First-principles data

Ir₃Zr/a-ZrO₂ stack; r²SCAN with HSE06 band edges (remark: a learned potential made the glass; doubtful); hole barrier 3.536 eV
interface between a-Hf₀.₅Pr₀.₅O₁.₂₇N₀.₃₂ and gallium nitride; r²SCAN with hybrid band edges (remark: a learned potential made the glass; 4f levels left out); hole barrier -0.371 eV